[PBEsol] TaTiMoRh (space group P4mm): C13 = 144.5 GPa, C33 = 375.2 GPa, C44 = 59.35 GPa, intraband plasma frequency ω_p (isotropic average) = 3.508 eV, Drude plasma frequency for light polarized in the basal plane = 3.878 eV, direction-averaged ρλ = 18.20 10⁻¹⁶ Ω m²
[HSE06] VNiGa2 (space group P4/mmm): C13 = 146.7 GPa, C33 = 209.0 GPa, C44 = 108.2 GPa, Poisson's ratio (Hill) = 0.308, polycrystalline longitudinal sound velocity = 5.779 km s⁻¹, transverse elastic wave velocity in the polycrystal = 3.041 km s⁻¹
[PBEsol] TaRhNiZn (space group I-4m2): C13 = 189.6 GPa, C33 = 337.1 GPa, C44 = 99.87 GPa, Poisson's ratio (Hill) = 0.364
[PBEsol] Hf2TaMn3 (space group R-3m): C13 = 147.7 GPa, C33 = 318.4 GPa, C44 = 57.33 GPa, highest spin magnetic moment among all atomic sites = 0.798 μ_B, Poisson's ratio (Hill) = 0.353, polycrystalline longitudinal sound velocity = 4.620 km s⁻¹
[r2SCAN] Co4PtNi (space group P-6m2): C13 = 128.5 GPa, C33 = 397.4 GPa, C44 = 89.79 GPa, highest spin magnetic moment among all atomic sites = 2.003 μ_B, Poisson's ratio (Hill) = 0.289, polycrystalline longitudinal sound velocity = 5.699 km s⁻¹
[PBEsol] CaLa2Ir (space group R-3m): C13 = 12.29 GPa, C33 = 26.79 GPa, C44 = 8.29 GPa, Poisson's ratio (Hill) = 0.295, polycrystalline longitudinal sound velocity = 2.530 km s⁻¹, transverse elastic wave velocity in the polycrystal = 1.364 km s⁻¹
[PBEsol] Ca4BiS2I (space group I4/mmm): C13 = 14.61 GPa, C33 = 90.53 GPa, C44 = 19.33 GPa, Poisson's ratio (Hill) = 0.236, polycrystalline longitudinal sound velocity = 4.338 km s⁻¹, transverse elastic wave velocity in the polycrystal = 2.551 km s⁻¹
[PBEsol] ScCa2BiO6 (space group R3): C13 = 84.64 GPa, C33 = 166.6 GPa, C44 = 69.54 GPa, Poisson's ratio (Hill) = 0.286, polycrystalline longitudinal sound velocity = 6.368 km s⁻¹, transverse elastic wave velocity in the polycrystal = 3.485 km s⁻¹
[PBEsol] La3Ag (space group P4/mmm): C13 = 29.19 GPa, C33 = 39.73 GPa, C44 = 30.27 GPa, intraband plasma frequency ω_p (isotropic average) = 4.590 eV, Drude plasma frequency for light polarized in the basal plane = 4.809 eV, Drude plasma energy ħω_p along the c axis = 4.118 eV
[PBEsol] ScZn2Si (space group P4/mmm): C13 = 51.05 GPa, C33 = 168.7 GPa, C44 = 73.38 GPa, intraband plasma frequency ω_p (isotropic average) = 5.809 eV, Drude plasma frequency for light polarized in the basal plane = 6.181 eV, Drude plasma energy ħω_p along the c axis = 4.983 eV
[rVV10] Mn4Al2InGa (space group P4/mmm), 1 + 1 superlattice: C13 = 93.68 GPa, C33 = 154.7 GPa, C44 = 92.15 GPa, highest spin magnetic moment among all atomic sites = 2.469 μ_B, magnetocrystalline anisotropy energy (positive for an easy axis) = 0.162 meV per atom, MAE density (easy axis if positive) = 1.822 MJ/m³
[PBEsol] SrCaTi2N4 (space group P4mm): C13 = 79.74 GPa, C33 = 207.7 GPa, C44 = 50.43 GPa, Poisson's ratio (Hill) = 0.373
[r2SCAN+D3(BJ)] In2TeSe (space group P3m1): C13 = 11.67 GPa, C33 = 30.23 GPa, C44 = 9.59 GPa, Poisson's ratio (Hill) = 0.257
[PBEsol+D3(BJ)] AuAlS2 (space group P63/mmc): C13 = 59.16 GPa, C33 = 382.5 GPa, C44 = 9.75 GPa, Poisson's ratio (Hill) = 0.351
[PBEsol] NbRuRhAl (space group P4mm): C13 = 192.4 GPa, C33 = 306.2 GPa, C44 = 110.7 GPa, intraband plasma frequency ω_p (isotropic average) = 4.864 eV, Drude plasma frequency for light polarized in the basal plane = 5.020 eV, Drude plasma energy ħω_p along the c axis = 4.535 eV